Simulation summary

amorphous SiO$_2$–HfO$_2$ dielectric stack incorporating a layer of Dy–Nb–O with cation fractions of 75% Dy and 25% Nb by r2SCAN meta-GGA (remark: a learned potential made the glass) → threshold shift -0.320 V, added thickness 2.73 Å, energy per cation from its crystalline oxide -0.075 eV
amorphous SiO$_2$/largely crystalline HfO$_2$ with a layer of Ba-Ag oxide containing 75% Ba and 25% Ag by r2SCAN meta-GGA (remark: a learned potential made the glass) → threshold shift -1.365 V, added thickness 2.833 Å, energy per cation from its crystalline oxide -1.152 eV
amorphous SiO$_2$/largely crystalline HfO$_2$ with a layer of Mg-B oxide containing 75% Mg and 25% B by r2SCAN meta-GGA (remark: a learned potential made the glass) → threshold shift -0.248 V, added thickness 1.652 Å, energy per cation from its crystalline oxide 0.079 eV